DFT results

Compound, Symmetry, Theory, Remark, Energy released on reaction with solid magnesium [eV per Mg atom]
Na-Ni-Cd compound NaNi4Cd8, "I4/mmm, no. 139", r2SCAN, the crystal is unstable, 0.79